Within HSE06, BaY2O4 (Pnma) is found to have a volume of the unit cell (28 atoms) of 433.2 Å³.